Computed values

Q: What does PW91 give for NaLiTaNbO6 (R3)?
A: The unit cell volume (hexagonal axes) is 370.8 Å³ and the number of atoms in the cell is 30.